Calculations on KAgCd₂Br₆ (C2/c, monoclinic) with r2SCAN+rVV10 yield an energy above the convex hull of 93 meV atom⁻¹, a cohesion energy of 2.60 eV atom⁻¹ and a theoretical density of 4.31 g/cc.
With DFT (r2SCAN), we obtain for V₄W₂Ga₃C₃ (C2/c, monoclinic) a density of states at the Fermi level with spin-orbit coupling of 0.48 per eV per atom.